| formula | symmetry | case | functional | remark | result |
|---|---|---|---|---|---|
| CaBi | C2/m, monoclinic | - | r2SCAN+rVV10 | - | principal component of the electric field gradient at the calcium site 1.12 ×10²¹ V/m²; EFG asymmetry (Ca) 0.08; Ca quadrupolar coupling constant CQ (absolute value) 1.10 MHz; maximum calcium nuclear quadrupole resonance (NQR) frequency 0.236 MHz; principal component of the electric field gradient at the bismuth site 94.7 ×10²¹ V/m²; EFG asymmetry (Bi) 0.12 |
| Nb₂NiIr | P4/mmm, tetragonal | - | r²SCAN | - | compression modulus 238 GPa |
| BiMnSe₃ | P2₁/m, monoclinic | T/K = 300 | r2SCAN+rVV10 | metallic, and in good metals electrons carry most of the heat; the lattice part leaves out scattering by electrons, so may be too high | lattice contribution to the thermal conductivity 0.71 W/mK; κL (isotopically pure) 0.71 W/mK; lattice contribution to the thermal conductivity with 100 nm grains 0.63 W/mK; phononic thermal diffusivity 0.45 mm²/s; constant-volume volumetric heat capacity ρc_v 1.59 MJ/(m³ K); specific-heat-weighted anharmonic phonon linewidth in percent of frequency 7.8 |
| Ca₆PtO₈ | Fm3̄m, cubic | - | r²SCAN | - | average volume of calcium atoms by Bader partitioning 11.7 Å³; average volume of platinum atoms by Bader partitioning 13.3 Å³; average volume of oxygen atoms by Bader partitioning 15.7 Å³ |
| ordered Ta₀.₅Nb₀.₅S₂ | P3m1, trigonal | superlattice period 4 + 4 | r2SCAN+D3(BJ) | - | calculated energy band gap 0.00 eV |
| BaPdSi | P213 | (100) surface, ending in Si over Ba | r²SCAN | - | Si surface-atom displacement along the outward normal, referenced to the slab center -0.12 Å |
| RbNaS | P4/nmm | Na on Rb's site, in the growth that favours it most | r2SCAN+rVV10 with HSE06 band edges | - | defect formation energy with EF halfway between the VBM and CBM 0.47 eV |
| Ca₂PdAu | P4/mmm, tetragonal | - | r²SCAN | - | reflectivity (450 nm) 49 %; reflectivity (550 nm) 61 %; reflectivity (633 nm) 69 %; reflectivity (650 nm) 71 % |